| compound | symmetry | case | lab value | method | remark | result |
|---|---|---|---|---|---|---|
| LiGdF4 | I41/a | - | - | BEEF-vdW | - | spin moment of gadolinium 6.86 μ_B |
| Ca2SnGeTe4 | Cm, No. 8 | - | - | r2SCAN | - | calculated lowest direct bandgap 0.76 eV |
| Co5Pt4 | Cmcm | - | - | r2SCAN | - | net spin moment 1.3 Bohr magnetons per atom |
| Ga2OsO6 | P4_2/mnm, No. 136 | - | - | HSE06 | - | calculated band-gap energy 1.0 eV |
| Pb2Cu3O2(NO3)2(SeO3)2 | Cmc2_1, No. 36 | - | - | r2SCAN+U+rVV10 | - | energy above the ground-state hull 19 meV per atom; density 5.02 g/cm^3; ΔH_f (incl. SOC) -0.829 eV per atom |
| inverse spinel Zn2SnO4 | Imma, No. 74 | nitrogen-on-oxygen substitution, site 8i at 0.23 0.25 0.0 | - | r2SCAN with HSE06 band edges | - | number of unpaired electrons per defect of charge 0 1; number of unpaired electrons per defect of charge -1 0.00 |
| BaGd2ZnO5 | Pnma, No. 62 | at 300 K | - | r2SCAN | - | cubic force at classical thermal amplitudes (% of harmonic) 15; percent of heat-carrying phonon scattering due to four-phonon processes 12; percentage contribution of tunneling to thermal conductivity 19 |
| ThRh4B4 | P4_2/nmc, No. 137 | - | - | r2SCAN | - | imaginary part of the dielectric constant due to interband transitions at 0.5 eV 58; imaginary part of the dielectric constant due to interband transitions at 0.75 eV 54; imaginary part of the dielectric constant due to interband transitions at 1 eV 33; imaginary part of the dielectric constant due to interband transitions at 1.25 eV 27; imaginary part of the dielectric constant due to interband transitions at 1.5 eV 23; imaginary part of the dielectric constant due to interband transitions at 2 eV 17 |
| AsP2O7 | P1, No. 1 | - | - | HSE06 | - | calculated lowest direct bandgap 4.20 eV; calculated E_g^SOC 4.20 eV |
| MnPd | P4/mmm | - | - | OFR2 | not the ground state | net spin moment 2.2 Bohr magnetons per atom |
| Ta5Nb5W2 | C2/m, No. 12 | - | - | r2SCAN | - | calculated E_g^SOC 0.00 eV |
| InSnCl3 | R-3, No. 148 | - | - | DD-RSH-CAM | - | calculated band gap energy E_g from DD-RSH-CAM 4.09 eV |
| RbBe2F5 | C2 | electrons | - | r2SCAN + spin-orbit coupling | - | (S²σ/τ)_max at T = 300 K 3.2 ×10¹⁰ W/(m K² s); (S²σ/τ)_max at T = 600 K 9.0 ×10¹⁰ W/(m K² s); (S²σ/τ)_max at T = 900 K 16 ×10¹⁰ W/(m K² s) |
| FeCo | R-3m, No. 166 | on the lattice of FePt | unstrained FeCo (CuZn type, Pm-3m): ordered moment = 3 μB (for Fe, ordered state) | rMS-RPBEl | - | density of states within about 0.2 eV of the Fermi energy 0.949 states/eV per atom; average Fermi velocity 3.079 10⁵ m/s; spin polarization near the Fermi level -67.86 %; largest single-site spin moment (m_max) 3.013 μ_B |
| Ga2SeTe2 | Cc, No. 9 | - | - | r2SCAN+D3(BJ)-ATM | doubtful: it includes the strain energy of another functional's geometry | E_form -0.5 eV per atom |
| YSc3Pd4 | P4/mmm, No. 123 | - | - | r2SCAN | - | mean atomic volume 19 Å3/atom |